Task: estimate the PBEsol result for orthorhombic lutetium gallium oxide LuGaO3 [No. 74].
Answer: conventional cell volume 217.3 Å³, number of formula units Z 4 and volume per atom 10.86 Å³

Q: What does PBEsol give for rhombohedral magnesium chromium chloride MgCrCl6 [No. 148]?
A: The conventional cell volume (hexagonal axes, Z = 3) is 497.5 Å³ and the volume per atom is 20.73 Å³.

Q: What does PBE give for tetragonal Ti-Ru-Ni-Al compound TiRuNiAl [No. 99]?
A: The conventional cell volume is 54.30 Å³, the number of formula units Z is 1 and the volume per atom is 13.58 Å³.

Task: estimate the PBEsol result for TaW3N4 [C2].
Answer: conventional cell volume 163.0 Å³ and number of formula units Z 2

Task: estimate the SevenNet-0 (machine-learned potential) result for SrPbF6 [R-3].
Answer: conventional cell volume (hexagonal axes) 496.1 Å³ and number of formula units Z 3

Task: estimate the r2SCAN+D3(BJ)+SOC result for monoclinic As2 Rh2 Se1 Te1 [No. 4].
Answer: conventional cell volume 222.9 Å³ and number of formula units Z 2

Q: What does PBEsol give for monoclinic Cs1 Hf4 N1 O7 [No. 15]?
A: The conventional cell volume is 906.4 Å³ and the number of formula units Z is 4.

Task: estimate the r2SCAN+rVV10 result for tetragonal Mg-Ni-Cu compound Mg2NiCu [No. 123].
Answer: conventional cell volume (4 atoms) 57.15 Å³